DFT results

Bi6SbO12 (R-3) | r2SCAN | magnitude of C_Q(Sb) 25.7 MHz | highest nuclear quadrupole resonance frequency of antimony 7.71 MHz
GaCrO3 (C2/c) | r2SCAN+U | magnetic moment 0.0 μB per atom
HgTeI (C2/m) | r2SCAN+rVV10 | E_hull 21 meV/atom | cohesive energy per atom 1.80 eV atom⁻¹ | volumetric mass density 6.85 g/cm³ | formation energy E_f calculated with spin–orbit coupling (SOC) -0.237 eV atom⁻¹
NiPt2Zn (Cmmm) | r2SCAN | stiffness coefficient c11 358 GPa | stiffness coefficient c12 181 GPa | stiffness coefficient c13 118 GPa | stiffness coefficient c22 253 GPa | stiffness coefficient c23 182 GPa | stiffness coefficient c33 353 GPa
Mo2S2SeTe (C2/m), sheet, 3 layers | rVV10 | energy of cleavage 0.5 J/m2
Y2Zn3Ga5 (Ibam) | r2SCAN | resistivity–mean free path product along the worst axis 28.4 ×10⁻¹⁶ Ω m²
Cs2Nb3O5Cl7 (C2/c) | r2SCAN+rVV10 | density-of-states mass of conduction electrons 9.8 mₑ | conduction-band effective DOS at room temperature 7.7e+20 cm^-3 | energy of the next conduction band above the lowest one 0.00 eV | hole effective mass 6.5 mₑ | valence-band density-of-states effective mass 7.1 mₑ | effective DOS N_v (T = 300 K) 4.7e+20 cm^-3
BeHgZn2S4 (I-42m) | r2SCAN | harmonic average of the effective mass of holes over crystal directions 0.540 mₑ
Mg3Pd4Ga2 (P-3m1) | r2SCAN | shear modulus 26.3 GPa | modulus of elasticity in tension 73.3 GPa | Poisson's ratio 0.39 | volumetric mass density 7.64 g/cm³ | incompressibility K 113 GPa | Ranganathan–Ostoja-Starzewski anisotropy index 17
Cs2WO3(TeO3) (Pnma) | HSE06 | formation energy per atom -1.8 eV atom⁻¹
C10H12Br4O (P21) | r2SCAN+SOC | valence-band spin splitting 0.00 meV | energy separation of the spin-split conduction bands 4 meV
MgPtGa5 (P4/mmm) | r2SCAN | small-sphere absorption in water over the 400–700 nm range 9.4 μm²/μm³ | small-sphere absorption in water over the 700–1350 nm range 2.4 μm²/μm³
C3HI2NS (P21/c) | r2SCAN+SOC | valence-band spin splitting 0.00 meV | linear-in-k valence-band spin-splitting parameter 0.00 eV Å | energy separation of the spin-split conduction bands 0.00 meV | spin-splitting parameter α of the conduction band 0.00 eV Å
CdZn4S5 (P3m1) | HSE06 | high-frequency dielectric constant 5.14 | RI 2.27 | birefringence δ 0.041 | R (below E_g) 0.150 | electronic polarizability 28.6 Å³ per formula unit [observed: Cd0.2Zn0.8S (alloy): electronic permittivity = 5.1 (infrared reflection)]
YSnF7 (P21/c), Mg substitutional on Y | r2SCAN with HSE06 band edges (remark: further charges may be stable) | ZPL (e⁻ capture at q = 0) 4.27 eV | lattice reorganization energy λ (e⁻ capture, initial q = 0) 2.39 eV | mean phonon energy E_ph for capture of an electron by the 0 charge state 42 meV | lower limit of the Huang-Rhys parameter for electron capture at q = 0 56.6 | classical NMP barrier (e⁻ capture, initial charge state 0) 0.37 eV | peak photon energy emitted if electron capture by the 0 charge state is radiative 1.87 eV
HfNi9Zn2 (P4/mmm) | r2SCAN | average partial charge on hafnium by Bader partitioning 1.59 e | average partial charge on nickel by Bader partitioning -0.25 e | average partial charge on zinc by Bader partitioning 0.31 e
Sn3TeS8 (R-3m) | r2SCAN+SOC (remark: The undoped crystal's own electrons and holes change the coefficient by 10 μV/K or more up to 10¹⁹ per cm³ at 600 K and up to 10¹⁹ at 900 K, and the second set's often at heavier doping and lower temperature too. Those values, of which some even have their sign reversed, hang on the gap, and on giving electrons and holes the same relaxation time. r2SCAN usually makes a gap too narrow. HSE06 gives these bands a gap of 0.96 eV) | Seebeck coefficient along a at zero doping and T = 300 K -183 uV/K | Seebeck coefficient along a at zero doping and T = 600 K -101 uV/K | Seebeck coefficient along a at zero doping and T = 900 K -78 uV/K | Seebeck coefficient S_c of the undoped material at room temperature -642 uV/K | Seebeck coefficient S_c of the undoped material at 600 K -347 uV/K | Seebeck coefficient S_c of the undoped material at 900 K -254 uV/K
Ba2PbIrO6 (C2/m) | r2SCAN | E_hull 32 meV/atom | cohesive energy per atom 4.98 eV atom⁻¹ | volumetric mass density 8.03 g/cm³ | formation energy E_f calculated with spin–orbit coupling (SOC) -1.849 eV atom⁻¹
Bi2WO6 (C2/m), (001) slab, Bi-terminated, with O beneath | r2SCAN | depth of empty surface states below the conduction band minimum 0.15 eV | azimuthally averaged tensile surface stress 0.7 N/m
CuZn2WO6 (P1) | r2SCAN+U | E_hull 78 meV/atom | volumetric mass density 7.19 g/cm³
Ga5P3Sb2 (I-4m2) | PET-OMat-S (machine-learned potential) | lowest optical phonon frequency at Γ (imaginary shown as negative) 45.94 1/cm | mean κ_lat (T = 300 K) 11.86 W/m·K | 300 K lattice thermal conductivity (LTC) transverse to the c axis 14.27 W/m·K | Tr(κ_L)/3 at room temperature with zero isotopic mass variance 12.07 W/m·K
InNbO4 (C2/m), holes | r2SCAN+SOC | (PF/τ)_max (300 K) 13 ×10¹⁰ W/(m K² s) | (PF/τ)_max (600 K) 25 ×10¹⁰ W/(m K² s) | (PF/τ)_max (900 K) 34 ×10¹⁰ W/(m K² s)
PtS2 (P63mc) | r2SCAN+rVV10 | SOC-corrected cohesive energy 4.34 eV atom⁻¹ [observed: PtS2 (P-3m1): cohesive energy = 4.25 eV per atom (heats of formation)]
F as an interstitial at the interface of TiN(111) on 4H-SiC(0001), 0.76×10¹⁴ per cm² | r2SCAN (remark: an idealized interface; this method failed its lab check on Si and Ge) | electron Schottky barrier height shift, doped minus undoped 0.12 eV
Hf3ZrMn8 (R3m) | r2SCAN | shortest Mn–Mn bond length 2.56 Å | shortest Hf–Mn distance 3.00 Å | shortest Zr–Mn distance 3.01 Å
YMg4Pt15 (P4/mmm) | r2SCAN | real part of the dielectric function at 633 nm -0.42 | imaginary part of the dielectric function at 633 nm 25
L21 HfPd2In | rVV10 | lowest optical phonon frequency at Γ (imaginary shown as negative) 94.61 1/cm
ZrTiTe (Pnma) | r2SCAN | shear modulus 59.9 GPa | modulus of elasticity in tension 155 GPa | Poisson's ratio 0.29 | volumetric mass density 7.28 g/cm³ | incompressibility K 125 GPa | Ranganathan–Ostoja-Starzewski anisotropy index 0.62
LiCuPdCl6 (P42nm) | r2SCAN | calculated smallest valence-to-conduction band separation at the same k-point 0.49 eV
CaLaPt2Si2 (P-3m1) | r2SCAN | Fermi-level density of states 0.78 per eV per atom
FrCmPo2 (R-3m) | r2SCAN+rVV10 | mean atoms-in-molecules (AIM) basin volume for Fr 46.0 Å^3 | Bader basin volume averaged over Cm sites 23.7 Å^3 | mean atoms-in-molecules (AIM) basin volume for Po 52.7 Å^3
Na2CdOTe (P4/mmm) | r2SCAN | E_hull 39 meV/atom | cohesive energy per atom 2.81 eV atom⁻¹ | volumetric mass density 5.19 g/cm³ | formation energy E_f calculated with spin–orbit coupling (SOC) -1.137 eV atom⁻¹